Calculated properties

At the HSE06 level, YOs2P2 (I4/mmm) shows a conventional cell volume (Z = 2) of 156.1 Å³. At the HSE06+D3 level, La3CuO2S3 (Pnma) shows a conventional cell volume of 661.7 Å³ and a number of atoms in the cell of 36. At the SevenNet-0 (machine-learned potential) level, BeFeNi2 (P4/mmm) shows a conventional cell volume (Z = 1) of 40.92 Å³. At the PET-MAD-S 1.6 (machine-learned potential) level, TaNbPd12Zn2 (I4/mmm) shows a conventional cell volume of 477.6 Å³ and a number of atoms in the cell of 32. At the r²SCAN+rVV10 level, Ca5Bi6NiO12Cl6 (Amm2) shows a conventional cell volume of 1078 Å³, a number of atoms in the cell of 60 and a volume per atom of 17.97 Å³. According to PBEsol, Pb3Hf2TiO9 (P3m1) has a conventional cell volume (Z = 1) of 201.5 Å³ and a volume per atom of 13.44 Å³. According to PBEsol, tantalum metal (Im-3m) has a conventional cell volume of 35.40 Å³, a number of atoms in the cell of 2 and a volume per atom of 17.70 Å³. According to r2SCAN, V6O2N (P-31m) has a conventional cell volume of 94.41 Å³ and a number of atoms in the cell of 9.